Simulation summary

Formula	Space group	Case	Method	E_vac − E_CBM [eV]
(11-20)-oriented rhombohedral Bi6TeO12 surface	No. 148	Bi termination above O and O, from the bulk band edges	DFT-r2SCAN	2.25
KLi2(OH)3	P21/m	(100) surface, ending in H over O, from the bulk band edges	r²SCAN+rVV10	-0.55